Calculated properties

With PBE, we obtain for AlB2N2P [P3m1, No. 156] a volume of the unit cell of 58.07 Å³ and a number of formula units Z of 1. With HSE06, we obtain for PdPt4W [Pmmm, No. 47] a cell volume of 90.44 Å³ and a number of atoms in the cell of 6. Calculations on Pb2Al2Te5 [P-3m1] with r2SCAN+rVV10 yield a unit cell volume (Z = 1) of 304.3 Å³. Calculations on IrCeSi2 [Cmcm, No. 63] with r2SCAN yield a volume of the unit cell of 296.8 Å³, a number of formula units Z of 4 and a volume per atom of 18.55 Å³.